DFT results

Stillinger-Weber (force field) predicts that Cd3Hg3S5Se (space group No. 156) has a cell volume (Z = 1) of 305.5 Å³ and a volume per atom of 25.46 Å³.

PET-MAD-S 1.6 (machine-learned potential) predicts that rock-salt caesium bromide (space group No. 225) has a cell volume of 391.2 Å³ and a number of atoms in the cell of 8.

r²SCAN+rVV10 gives PbFAt (space group No. 129) a cell volume (6 atoms) of 167.1 Å³ and a volume per atom of 27.85 Å³.

r2SCAN gives Cs2AuBi (space group No. 63) a cell volume of 715.2 Å³ and a number of formula units Z of 4.

LDA predicts that In2Al2GaAs5 (space group No. 5) has a cell volume of 489.6 Å³ and a number of formula units Z of 2.

PBEsol predicts that AlB3P2Sb2 (space group No. 35) has a cell volume (16 atoms) of 267.9 Å³.

r2SCAN predicts that Au2ReCl6 (space group No. 225) has a cell volume (36 atoms) of 833.0 Å³.

r2SCAN predicts that zinc aluminum selenide (space group No. 156) has a cell volume of 162.4 Å³, a number of formula units Z of 1 and a volume per atom of 23.20 Å³.